Computed values

## Sc₃TiIr₄ (space group P4/mmm)
r²SCAN results
energy above the ground-state hull: 20 meV per atom
crystal binding energy relative to isolated atoms: 6.72 eV per atom
DOS at the Fermi level: 0.41 per eV per atom
γ_bare: 7.68 mJ/(mol K²)
density: 12.18 g/cc
formation energy E_f calculated with spin–orbit coupling (SOC): -1.046 eV per atom

## Sr₃CaCu₂ (space group C2/m)
r²SCAN results
energy above the ground-state hull: 17 meV per atom
crystal binding energy relative to isolated atoms: 2.59 eV per atom
DOS at the Fermi level: 0.66 per eV per atom
γ_bare: 9.30 mJ/(mol K²)
density: 3.25 g/cc